DFT results

formula & symmetry & functional & remark & result \\
\hline
AgCrS2 & R3m & r2SCAN & - & magnetic moment per formula unit 0.00 μB \\
hexagonal PtNi4In & No. 187 & PBEsol & another spin order may be lower & net moment per formula unit 0.80 μB \\
tetragonal CaHo3Ni4B16 & No. 107 & r2SCAN & 4f moments left out & total magnetic moment 0.00 μB per formula unit \\
tetragonal TaSiAs & No. 129 & PBEsol & - & total magnetic moment 0.00 μB/formula unit \\